C12H18N4NiO3 (P-1, triclinic) | r2SCAN+rVV10 | nearest neighbours (H–O): 0.97 Å | nearest neighbours (H–C): 1.09 Å | nearest neighbours (C–O): 1.25 Å | nearest neighbours (N–C): 1.29 Å | nearest neighbours (N–Ni): 1.82 Å